Computed values

Pb2ZrTiO6 [R3m] | DFT (r2SCAN) | net magnetic moment μ 0.00 Bohr magnetons per atom
CdPdF6 [R-3] | DFT (r2SCAN) (remark: without LO-TO splitting) | highest phonon wavenumber at q = 0 (without LO–TO splitting) 583 cm-1
SrZrPd2 [P4/mmm], -0.5% isotropic strain within the (001) plane | DFT (PBEsol) | N(E) within ~0.2 eV of EF 0.658 states/eV per atom | mean Fermi velocity ⟨vF⟩ 4.045 10⁵ m/s | E_strain 0.530 meV atom⁻¹ | mean in-plane normal stress in the tension-positive convention -0.724 GPa
Ru2NiCu5 [C2/m] | DFT (PBEsol) | mean Ru-site bond distance (CN = 14) 2.666 Å
C5H11NNiO7S [P21] | r2SCAN+rVV10 | ΔE_hull 122 meV atom⁻¹ | cohesive energy Ec 4.47 eV per atom | density ρ 2.06 g cm⁻³
LaRh2B2 [I4/mmm] | DFT (r2SCAN) | La 5d partial density of states at the Fermi level per eV per La atom 0.53 | La 4f partial density of states at the Fermi level per eV per La atom 0.084 | Rh 4d partial density of states at the Fermi level per eV per Rh atom 0.20 | B 2p partial density of states at the Fermi level per eV per B atom 0.18
ordered Ta0.5Nb0.5Fe2 [F-43m] | DFT (r2SCAN) | logarithmic volume derivative of the magnetic moment 1.18 | bulk modulus (K) 191 GPa
Sr2SnO4 [Cmce], O vacancy, site 8f at 0 0.16 0.05 | r2SCAN with HSE06 band edges (remark: further charges may be stable) | ZPL position for hole capture by a center of charge 0 2.98 eV | relaxation energy for hole capture in charge state 0 1.34 eV | ⟨ħω⟩ (h⁺ capture, initial q = 0) 46 meV | lower limit of the Huang-Rhys parameter for hole capture at q = 0 29.5 | classical energy barrier for hole capture by multiphonon emission at charge 0 0.50 eV | emission maximum assuming radiative hole capture by a center of charge 0 1.64 eV